{"formula": "zinc oxide (ZnO)", "case": "under uniaxial strain of -1% in the [0001] direction", "xc": "LDA+U", "remark": "doubtful", "uniaxial stress, positive in tension [GPa]": -1.296}